| compound | symmetry | method | result |
|---|---|---|---|
| HfIrPdGa | I-4m2 | r²SCAN | V$_{zz}$ at the Ga nucleus 2.58 ×10²¹ V/m²; η$_{Q}$(Ga) 0.00; abs(C$_{Q}$) for Ga 10.7 MHz; highest zero-field quadrupole resonance frequency of the Ga nuclei 5.34 MHz |
| Cs6 Os1 P4 | P6$_{3}$mc | r²SCAN+rVV10 | mean atoms-in-molecules (AIM) basin volume for Cs 42.1 Å3; mean atoms-in-molecules (AIM) basin volume for Os 21.1 Å3; mean atoms-in-molecules (AIM) basin volume for P 36.9 Å3 |
| Ba1 O9 Te3 | P2$_{1}$/m | HSE06 | calculated band gap 3.35 eV |
| Ca1 Ga1 Mg1 Pt2 | I-4m2 | r²SCAN | mean atoms-in-molecules (AIM) basin volume for Ca 13.7 Å3; mean atoms-in-molecules (AIM) basin volume for Mg 5.7 Å3; mean atoms-in-molecules (AIM) basin volume for Pt 30.4 Å3; mean atoms-in-molecules (AIM) basin volume for Ga 16.9 Å3 |